Calculated properties

Ni15TaGe4 [P4/mmm, no. 123] by r2SCAN -> N(EF) including spin-orbit coupling 0.21 per eV per atom
In2Ir2NiFeTi2 [P-4m2, no. 115] by r2SCAN -> N(EF) including spin-orbit coupling 0.51 per eV per atom